Simulation summary

HSE06 hybrid DFT gives Mg4ZnSSe4 (P1) (-2% uniaxial strain along [001]) an a of 5.875 Å, a lattice parameter b of 7.179 Å, a cell length c of 7.008 Å, a D_calc of 3.435 g/cm³, a mean nearest-neighbor separation of 2.464 Å and a distance from sulfur to the closest atom in its first coordination shell of 2.372 Å.

r²SCAN+U gives Ca3Cr3(PO4)4 (P-1) a ratio of bulk modulus to shear modulus of 1.93, a speed of sound (longitudinal) of 6.34 km s⁻¹, a transverse sound velocity of 3.51 km s⁻¹, an average sound velocity of 3.91 km s⁻¹, a T_Debye of 498 K and a minimum lattice thermal conductivity of 1.4 W m-1 K-1.